First-principles data

Q: What does r²SCAN give for fct CoPt (-0.75% biaxial strain in the (001) plane) (remark: doubtful)?
A: The strain energy per atom is 1.953 meV atom⁻¹.